monoclinic CrGeS$_{3}$Tl [P2$_{1}$/m]; r2SCAN; unit cell volume (Z = 2) 273.1 Å³
rhombohedral AsCaSY [R3m]; r2SCAN; unit cell volume (hexagonal axes, Z = 3) 291.6 Å³